Simulation summary

HSE gives a neutral O interstitial in PtNi5Al6 in Pmmm (24-atom cell) a density of states within about 0.4 eV of the Fermi level of 0.260 states/eV per atom.
HSE predicts that tetragonal V3Mo2Al in P4/mmm has a density of states within about 0.4 eV of the Fermi level of 0.541 states/eV per atom.
GGA-PBEsol gives a substitutional Mo impurity at the Ru site in rutile RuO2 (1 out of 8) a density of states within about 0.4 eV of the Fermi level of 0.664 states/eV per atom.
mBEEF predicts that a neutral missing Hf atom (15-fold site) in tetragonal Hf5Pt3 in I4/mcm (supercell size: 32 atoms) has a density of states within about 0.4 eV of the Fermi level of 0.946 states/eV per atom.